Calculated properties

Q: What does r2SCAN+U shifted to the HSE06 gap give for SrCrF4 in I4/mcm, no. 140?
A: The refractive index for 589 nm light polarised normal to the c axis is 1.51 and the refractive index n in the crystallographic c direction at λ = 589 nm is 1.50.

Q: What does r2SCAN shifted to the HSE06 gap give for SrMgZn2O4 in I-42m, no. 121?
A: The refractive index for 589 nm light polarised normal to the c axis is 1.98 and the refractive index n in the crystallographic c direction at λ = 589 nm is 1.90.